DFT results

zinc-blende GaN (F-43m), electron carriers by r²SCAN+SOC → Seebeck coefficient at 300 K (doping 1e+18 per cm³) -272 μV/K, Seebeck coefficient at 300 K (doping 1e+19 per cm³) -106 μV/K, Seebeck coefficient at 300 K (doping 1e+20 per cm³) -28 μV/K
YMg2Al5 (I4/mmm) by r2SCAN meta-GGA → elastic constant (C11) 127 GPa, elastic constant (C12) 33.1 GPa, elastic constant (C13) 51.3 GPa, elastic constant (C33) 94.8 GPa, elastic constant (C44) 51.7 GPa, elastic constant (C66) 59.3 GPa